Simulation summary

## 3C-GaP
PBEsol results
unit-cell volume (Z = 4): 160.7 Å³

## V₄Mn₃Ni₃O₁₆ (C2)
r2SCAN+U results
unit-cell volume: 585.5 Å³
number of atoms in the cell: 52

## MoTa₃ (P4/nmm)
EAM (force field) results
unit-cell volume: 138.8 Å³
number of formula units Z: 2

## vacancy-ordered double perovskite HfCs₂Br₆ (Fm3̄m)
r2SCAN results
unit-cell volume: 1319 Å³
number of atoms in the cell: 36

## VInNAs (P3m1)
r2SCAN results
remark: doubtful
unit-cell volume: 69.31 Å³
number of formula units Z: 1
volume per atom: 17.33 Å³

## InGaO3 (R3c)
PBEsol results
unit-cell volume (hexagonal axes): 330.8 Å³
number of atoms in the cell: 30

## Cd₂SeS (P6₃mc)
SevenNet-0 (machine-learned potential) results
unit-cell volume: 224.7 Å³
number of formula units Z: 2

## Sn₃Co₄YSb₉ (R3)
r2SCAN results
unit-cell volume (hexagonal axes): 1134 Å³
number of formula units Z: 3